Calculated properties

InGaAlSb₃ (indium gallium aluminum antimonide) (P3m1, No. 156)
functional: PET-OMat-S (machine-learned potential)
cell volume V (Z = 1): 193.4 Å³

VPtS3Se (Pm)
functional: rev-vdW-DF2
unit-cell volume: 112.7 Å³
number of atoms in the cell: 6
volume per atom: 18.78 Å³